Calculated properties

r2SCAN predicts that a-Ir18Ni64P18 (remark: a learned potential made the glass) has a S_vib at T = 300 K of 3.70 k_B per atom and an E_ZPE of 37.3 meV atom⁻¹.
r²SCAN+U predicts that orthorhombic BiMnO4 in Cmmm has an E above hull of 139 meV atom⁻¹, an electronic DOS g(EF) of 0.10 per eV per atom, a bare Sommerfeld coefficient of 1.38 mJ/(mol K²), a density ρ of 7.57 g/cm³ and a formation energy with SOC of -1.327 eV per atom.